DFT results

Crystal & Space group & Method & Result \\
\hline
PtS$_{3}$SeSn & Pm & BEEF-vdW & unit-cell volume 145.8 Å³; number of formula units Z 1 \\
ordered BaZn$_{2}$Al$_{0.5}$Ga$_{0.5}$Sn & Amm2 & PBEsol & unit-cell volume (20 atoms) 462.6 Å³ \\
ordered Zn$_{0.8}$Cd$_{0.2}$S$_{0.6}$Se$_{0.4}$ & I4mm & r²SCAN & cell volume V (20 atoms) 388.7 Å³; volume per atom 19.44 Å³ \\
BiI$_{2}$S$_{2}$Sb & Pmn2$_{1}$ & PET-OMat-S+D3(BJ) (machine-learned potential) & unit-cell volume 352.0 Å³; number of atoms in the cell 12 \\